Reported measurements

Q: What Sommerfeld coefficient has been measured for PuGa3 (P63/mmc, hexagonal, Ni3Sn type, linear fit below 10 K, in antiferromagnetic state)?
A: 199 mJ/(mol K²).

Task: give the experimental result for In.
Answer: Sommerfeld coefficient 1.7 mJ/(mol K²)

Q: What Sommerfeld coefficient has been measured for SrPt2Sb2 (polycrystal, possible derivative of CaBe2Ge2 type, structure unresolved)?
A: 9.2 mJ/(mol K²).

Task: give the experimental result for Mn1.08Bi (quenched high-temperature phase (QHTP)).
Answer: Sommerfeld coefficient 7.1 mJ/(mol K²)

Task: give the experimental result for CeCu2Si2 (I4/mmm, normal state, low temperature, approximate).
Answer: Sommerfeld coefficient 1000 mJ/(mol K²)

Q: What Sommerfeld coefficient has been measured for In?
A: 1.7 mJ/(mol K²).

Task: give the experimental result for V0.2Ti0.8 (Im-3m, bcc, normal state).
Answer: Sommerfeld coefficient 6.9 mJ/(mol K²)

Q: What Sommerfeld coefficient has been measured for LaPt2?
A: 1.2 mJ/(mol K²).